According to DFT (r2SCAN), LiGdIrH6 (F-43m) has a min. optical phonon freq. of 122 1/cm, a maximum zone-center phonon frequency without the nonanalytic correction of 1854 1/cm and a H vibrational wavenumber (in phase with its own images) of 1147 1/cm. At the r2SCAN+rVV10 level, trigonal GST124 shows a min. optical phonon freq. of 14 1/cm and an ω_max(Γ) with LO–TO splitting of 173 1/cm. According to r2SCAN+rVV10, NbO2(ClO2) (Cc) has a min. optical phonon freq. of 37 1/cm, an ω_max(Γ) with LO–TO splitting of 940 1/cm, a summed width of the hyperbolic frequency windows of 661 1/cm and a frequency of the softest polar mode of 37 1/cm. According to DFT (r2SCAN), Ag1 F2 Tl1 (Pmmn) has a min. optical phonon freq. of 42 1/cm, a frequency of the softest polar mode of 52 1/cm and a wavenumber span over which the real part of the dielectric function ε_1 is negative, within 30 to 330 cm⁻¹ of 52 1/cm.